DFT results

## tetragonal OSn, relaxed from P4/nmm
PBEsol results
average DOS within approximately ±0.4 eV of the Fermi level: 0.046 states/eV per atom

## AuCa$_{4}$InN$_{2}$ (Amm2)
PBEsol results
average DOS within approximately ±0.4 eV of the Fermi level: 0.323 states/eV per atom
maximum zone-centre phonon frequency ω$_{max}$ of the modelled cell: 469.1 cm^-1
alloy formation enthalpy from the P21/m parent compounds Ca$_{2}$AuN and Ca$_{2}$InN: 21.79 meV/atom